[r²SCAN+U] Ba2ScUO6 [Fm-3m, No. 225]: 5f orbital population per U atom (occupied states) = 2.6, occupied U 5f band centre relative to the VBM = -1.67 eV, 2p orbital population per O atom (occupied states) = 4.9, occupied O 2p band centre relative to the VBM = -2.90 eV
[r²SCAN] Ti5Ru6Al [Immm, No. 71]: Ti-3d N(EF) per eV per Ti atom = 0.20, Ru-4d N(EF) per eV per Ru atom = 0.11, Al-3p N(EF) per eV per Al atom = 0.23
[r²SCAN] YNi2Zn4 [P42/mnm, No. 136]: interband part of Im ε(ω) at a photon energy of 3 eV = 14, interband part of Im ε(ω) at a photon energy of 5 eV = 6.0
[r²SCAN+SOC] half-Heusler VCoSb: m_orb(V) for M ∥ a = -0.020 μB, m_orb(Co) for M ∥ a = 0.036 μB
[r²SCAN+rVV10] Fm-3m Au(100) on P-421m BaTe3(001), fit 3 (remark: this method failed a lab check: work of separation): interface separation energy = 0.912 J m-2
[r²SCAN+U] Ba2CoPtO6 [P-3m1, No. 164]: ΔE_hull = 20 meV/atom, theoretical density = 7.31 g/cc, SOC-corrected formation energy = -1.879 eV atom⁻¹
[PBEsol] K3PSe3S [Cm, No. 8]: ΔEf = -0.86 eV atom⁻¹
[r²SCAN+rVV10] PbO(100)/SnO2(100), fit 2: interface separation energy = 0.357 J m-2, minimum interfacial distance = 3.04 angstrom, dipole-induced potential shift at the interface = -1.24 eV